DFT results

Task: estimate the TPSS result for In2SnS (space group I-42d).
Answer: unit-cell volume (16 atoms) 509.4 Å³

Task: estimate the MACE-MPA-0 (machine-learned potential) result for Ta8Nb5 (space group P-1).
Answer: unit cell volume 237.9 Å³ and number of atoms in the cell 13

Task: estimate the TPSS result for B2 MgY.
Answer: unit-cell volume 54.35 Å³ and number of formula units Z 1

Task: estimate the r2SCAN result for ZnAl4As4Te (space group Cmc21).
Answer: conventional cell volume (Z = 4) 957.6 Å³

Q: What does r2SCAN give for NiAlGe2 (space group R-3m)?
A: The unit cell volume (hexagonal axes, Z = 6) is 426.5 Å³.

Task: estimate the r2SCAN+rVV10 result for CsRb2As (space group Fm-3m).
Answer: unit cell volume (Z = 4) 603.7 Å³

Task: estimate the r2SCAN result for Ta4CP2 (space group P-62m).
Answer: unit cell volume (Z = 3) 300.5 Å³

Task: estimate the r2SCAN result for NaLiScO2F (space group P3m1).
Answer: volume of the unit cell 64.02 Å³ and number of formula units Z 1

Q: What does PBE give for Au2AgIn (space group Pmm2)?
A: The volume of the unit cell (Z = 1) is 76.08 Å³.

Task: estimate the PET-OMat-S (machine-learned potential) result for Ca2AlSi (space group Amm2).
Answer: volume of the conventional unit cell 208.3 Å³, number of atoms in the cell 8 and volume per atom 26.03 Å³

Task: estimate the r2SCAN result for V3Ru4Cu (space group R-3m).
Answer: cell volume V (hexagonal axes, 24 atoms) 315.1 Å³ and volume per atom 13.13 Å³

Q: What does HSE06 give for CsKSe (space group F-43m)?
A: The volume of the conventional unit cell is 538.2 Å³ and the number of formula units Z is 4.

Task: estimate the r2SCANh result for Sr16Ca7AlVW7O48 (space group P1).
Answer: unit cell volume 1078 Å³ and number of atoms in the cell 80

Q: What does r2SCAN give for Al2CO (aluminum monoxycarbide) (space group R-3m)?
A: The volume of the unit cell (hexagonal axes) is 237.6 Å³ and the number of formula units Z is 6.

Task: estimate the r2SCAN result for La2Ni4CuSi3 (space group P-4m2).
Answer: cell volume (10 atoms) 160.9 Å³ and volume per atom 16.09 Å³

Task: estimate the r2SCAN result for KGa2Al2 (space group I4/mmm).
Answer: unit cell volume (Z = 2) 212.4 Å³ and volume per atom 21.24 Å³

Task: estimate the PET-OMAD-S (machine-learned potential) result for ZrScC4 (space group P6/mmm) (remark: doubtful: it relaxed to a cell whose proportions differ from the given one's by over 8%).
Answer: unit-cell volume (6 atoms) 52.59 Å³

Task: estimate the r2SCAN result for BaCaPt10 (space group Pmmm).
Answer: volume of the conventional unit cell 225.2 Å³ and number of formula units Z 1

Task: estimate the r2SCAN result for Na2HfO3 (sodium hafnate) (space group Pnma).
Answer: volume of the conventional unit cell (Z = 4) 333.1 Å³ and volume per atom 13.88 Å³

Task: estimate the r2SCAN result for Ba2Mg3Si4 (space group C2/m).
Answer: volume of the unit cell 874.1 Å³, number of atoms in the cell 36 and volume per atom 24.28 Å³

Q: What does vdW-DF-C09 give for Ca3PbSe4 (space group Pm-3m)?
A: The unit-cell volume is 211.6 Å³, the number of atoms in the cell is 8 and the volume per atom is 26.45 Å³.

Task: estimate the r2SCAN result for MgCd5S4Te2 (space group P1).
Answer: unit-cell volume (Z = 1) 334.6 Å³ and volume per atom 27.88 Å³

Q: What does r2SCAN give for Au3Cd (space group I4/mmm)?
A: The unit cell volume is 288.3 Å³, the number of atoms in the cell is 16 and the volume per atom is 18.02 Å³.

Q: What does r2SCAN give for BeCN2 (space group I-4m2)?
A: The unit cell volume is 75.76 Å³, the number of formula units Z is 2 and the volume per atom is 9.470 Å³.

Q: What does r2SCAN give for Nb8C3N2 (space group C2/m)?
A: The volume of the conventional unit cell is 338.3 Å³ and the number of atoms in the cell is 26.

Q: What does r2SCAN give for Rb2TlAcF8 (space group P2/m)?
A: The volume of the conventional unit cell is 217.2 Å³ and the number of formula units Z is 1.

Task: estimate the r2SCAN result for Ta2TiCN2 (space group Pm).
Answer: conventional cell volume (Z = 1) 67.85 Å³

Q: What does HISS give for ordered Hf0.5Ti1.5TaN3 (space group P-6m2)?
A: The volume of the conventional unit cell (12 atoms) is 119.9 Å³.

Q: What does TM give for CdNi2Si2 (space group I4/mmm)?
A: The volume of the unit cell is 140.5 Å³, the number of atoms in the cell is 10 and the volume per atom is 14.05 Å³.

Q: What does HSE06 give for Mn4Pd3Ni (space group P4/mmm)?
A: The conventional cell volume is 119.3 Å³, the number of atoms in the cell is 8 and the volume per atom is 14.91 Å³.

Q: What does PET-MAD-S 1.6 (machine-learned potential) give for YZr2Pt3 (space group P4/mmm)?
A: The unit cell volume is 118.7 Å³ and the number of atoms in the cell is 6.

Q: What does MACE-MPA-0 (machine-learned potential) give for ordered PbZr0.5Ti0.5O3 (space group P4mm)?
A: The volume of the conventional unit cell (10 atoms) is 143.1 Å³.